Q: What does r2SCAN give for Sr<sub>2</sub>RhO<sub>5</sub> [Pnma]?
A: The formation energy is -1.9 eV/atom.

Q: What does r²SCAN, with independent particles give for Si [Ia-3]?
A: The film's extinction coefficient k at 193 nm is 2.83, the film's refractive index n at 193 nm is 0.85 and the thickness for an optical density of 3 at 193 nm is 39 nm.

Q: What does r2SCAN give for Ba<sub>3</sub>HfSn<sub>2</sub>O<sub>9</sub> [P-3m1]?
A: The electron Frohlich coupling is 1.62, the electron polaron binding is 102 meV, the electron polaron mass is 0.43 m_e, the hole Frohlich coupling is 3.77, the hole polaron binding is 246 meV and the hole polaron mass is 4.6 m_e.

Q: What does r2SCAN give for Sr<sub>2</sub>Cu<sub>2</sub>GaAlO<sub>7</sub> [Ima2]?
A: The Neel temperature is 264 K, the mean field temperature is 430 K, the Curie Weiss temperature is -245 K, the magnon bandwidth is 354 meV and the fastest magnon speed is 130 km/s.